WCu3 (P-1) | r2SCAN | unit cell volume (80 atoms) 1019 Å³
sodium strontium cobalt oxide Na₂SrCoO₄ (I-4) | r2SCAN+U | unit cell volume (16 atoms) 213.6 Å³
titanium chromium arsenide TiCrAs (P4/nmm) | r2SCAN | unit cell volume 89.76 Å³ | number of atoms in the cell 6
calcium technetium silicide CaTc₂Si₂ (I4/mmm) | r2SCAN | unit cell volume 173.8 Å³ | number of formula units Z 2 | volume per atom 17.38 Å³
Al2AsSb (P3m1) | MS2 | unit cell volume 104.1 Å³ | number of formula units Z 1
Rb₃KBa₄Ti₄Nb₄O₂₄ (R3m) | r2SCAN | unit cell volume (hexagonal axes, 120 atoms) 1592 Å³
magnesium niobate (P4₂/mnm) | SevenNet-l3i5 (machine-learned potential) | unit cell volume 214.4 Å³ | number of atoms in the cell 18
magnesium tantalum nitride Mg₂TaN₃ (Cmc2₁) | r2SCAN | unit cell volume (Z = 4) 316.3 Å³ | volume per atom 13.18 Å³
MnRu3Al2 (Cmmm) | r2SCAN | unit cell volume 159.1 Å³ | number of formula units Z 2
Sc-Pd-Ga compound ScPd₃Ga₂ (P6₃/mmc) | r2SCAN | unit cell volume (Z = 2) 190.9 Å³
P₂Te₂O₉ (Cc) | r2SCAN | unit cell volume (Z = 4) 686.4 Å³
indium(I) iodide (Cmcm) | PBE | unit cell volume 317.5 Å³ | number of formula units Z 4
K₂Na₂OI₂ (I4/mmm) | r2SCAN | unit cell volume (Z = 2) 432.5 Å³
palladium nickel telluride Pd₅NiTe₆ (P-3m1) | PET-OMat-S (machine-learned potential) | unit cell volume 257.3 Å³ | number of formula units Z 1 | volume per atom 21.44 Å³
Ga₅Si₁₁As₄ (R3m) | r2SCAN | unit cell volume (hexagonal axes) 1279 Å³ | number of atoms in the cell 60
sodium copper gallium oxide NaCu₄GaO₄ (I4₁/a) | r2SCAN | unit cell volume (40 atoms) 673.2 Å³
sodium thallium niobium oxide Na₂TlNbO₄ (I-42m) | SCAN | unit cell volume (16 atoms) 262.0 Å³
Hf-Ag compound HfAg₅ (P4/mmm) | MACE-MPA-0 (machine-learned potential) | unit cell volume (Z = 1) 112.1 Å³
InSn₂SbO₈ (C2/c) | r2SCAN | unit cell volume 572.2 Å³ | number of formula units Z 4
Zr₅CSb₃ (P6₃/mcm) | r2SCAN | unit cell volume (Z = 2) 359.3 Å³
tantalum ruthenium germanide TaRuGe (P-6m2) | PBEsol | unit cell volume 45.20 Å³ | number of formula units Z 1 | volume per atom 15.07 Å³
Zn6GeO8 (Fm-3m) | r2SCAN+D3(BJ)-ATM | unit cell volume (Z = 4) 608.5 Å³
Li₂SiN₂ (P2₁2₁2₁) | r2SCAN | unit cell volume 192.4 Å³ | number of formula units Z 4
diopside (CaMgSi2O6) (C2/c) | SCAN | unit cell volume (40 atoms) 435.2 Å³
rubidium thallium actinium fluoride Rb₂TlAcF₈ (P2/m) | r2SCAN | unit cell volume 217.2 Å³ | number of formula units Z 1
Hf₂Pt₂S₂Te₅Se (Cm) | BEEF-vdW | unit cell volume (24 atoms) 646.7 Å³
YIn2AlN4 (I-4m2) | PET-MAD-S 1.6 (machine-learned potential) | unit cell volume (16 atoms) 195.1 Å³
Pu-Ta-Rh compound Pu₂TaRh₉ (P-3m1) | PBEsol (remark: doubtful: a missing or small moment may come from starting with too little spin, or none) | unit cell volume (Z = 1) 178.6 Å³
samarium zirconium nitride SmZr₂N₃ (P6₃mc) | r2SCAN | unit cell volume (12 atoms) 158.3 Å³ | volume per atom 13.19 Å³
Ga-Pt compound GaPt₇ (Fm-3m) | GFN1-xTB (tight binding) | unit cell volume (Z = 4) 528.5 Å³ | volume per atom 16.51 Å³
gadolinium rhodium carbide GdRh₃C (Pm-3m) | r2SCAN | unit cell volume (5 atoms) 72.30 Å³
rock-salt AlP (Fm-3m) | MACE-MPA-0 (machine-learned potential) | unit cell volume (Z = 4) 129.9 Å³